Computed values

Calculations on a Ca dopant on an Al site in InAlP2 in #122 with the study of a defect in HSE06 (with r²SCAN's lattice and size correction) yield a defect's acceptor level by HSE06, above the valence-band top of 0.43 eV and a defect's deepest level by HSE06, from the nearer band edge of 0.43 eV.